Simulation summary

* AgPd2(PO4)2 in Fddd: r²SCAN field gradient Vzz (Ag) 5.81 ×10²¹ V/m², field gradient's asymmetry (Ag) 0.99, field gradient Vzz (P) 1.73 ×10²¹ V/m², field gradient's asymmetry (P) 0.68
* Ga$_{5}$AlP$_{5}$As in P3m1, No. 156: r²SCAN formation energy -0.53 eV per atom